Simulation summary

crystal  space group  functional  lowest direct quasiparticle bandgap at the evGW₀ level [eV]
GaCa3N3  P63/m, #176  evGW0 from r²SCAN  2.32